## Na2SnH6 (Fm-3m, cubic)
r2SCAN+SOC results
unit-cell volume (36 atoms): 439.1 Å³

## h-MgO
r2SCAN results
unit-cell volume (Z = 2): 44.00 Å³

## VGeO4 (I41md)
MACE-MPA-0 (machine-learned potential) results
unit-cell volume (24 atoms): 242.6 Å³

## In2AsBi (P-4m2, tetragonal)
LDA results
unit-cell volume (Z = 1): 100.0 Å³

## face-centered cubic Ru
PBE results
unit-cell volume (4 atoms): 55.80 Å³

## KSb2 (C2/m, monoclinic)
MACE-MPA-0 (machine-learned potential) results
unit-cell volume (12 atoms): 472.0 Å³

## wurtzite-derived MnGeN2
HSE06 results
unit-cell volume: 191.0 Å³
number of formula units Z: 4
volume per atom: 11.94 Å³

## SnZnSeTe (Pm, monoclinic)
rVV10 results
unit-cell volume (8 atoms): 241.1 Å³
volume per atom: 30.13 Å³

## NaAg7Cr8Hf8S32 (Fmm2)
r2SCAN results
unit-cell volume (Z = 4): 4594 Å³
volume per atom: 20.51 Å³

## NaPt3Be2 (P4/mmm)
r2SCAN results
unit-cell volume: 80.70 Å³
number of formula units Z: 1
volume per atom: 13.45 Å³

## CoCO3 (R-3c)
PBE+U results
unit-cell volume (hexagonal axes, Z = 6): 292.5 Å³
volume per atom: 9.750 Å³

## YInO3 (P6_3cm, hexagonal)
r2SCAN+rVV10 results
unit-cell volume (Z = 6): 417.0 Å³
volume per atom: 13.90 Å³